First-principles data

Q: What does SevenNet-l3i5 (machine-learned potential) give for CuAgGeS₃ in Cm?
A: The unit-cell volume is 249.1 Å³ and the number of atoms in the cell is 12.

Task: estimate the MACE-MPA-0 (machine-learned potential) result for Co₅Ga₆ in Immm.
Answer: unit-cell volume (22 atoms) 280.3 Å³

Q: What does DFT-LDA give for cubic ZrPt₃?
A: The unit-cell volume (4 atoms) is 63.02 Å³.

Q: What does r²SCAN give for Pt₅AlGe in P4/mmm?
A: The unit-cell volume (7 atoms) is 108.8 Å³ and the volume per atom is 15.54 Å³.